Calculated properties

compound, symmetry, theory, result
InPtSc, P-62m, r²SCAN, electron-phonon interaction constant λ_el-ph 0.69; percentage of the electron-phonon coupling constant λ from the three lowest branches 29 %; superconducting transition temperature 3.0 K; superconducting critical temperature T_c (anisotropic calculation) 3.7 K; T_c^McMillan 3.4 K; superconducting transition temperature from the Allen–Dynes formula 3.5 K
C6H16AuBF4N4, C2/c, r2SCAN+rVV10, electric field gradient asymmetry η at the boron nucleus 0.98; size of the B NMR quadrupolar coupling C_Q 0.020 MHz; highest ν_NQR(B) 0.012 MHz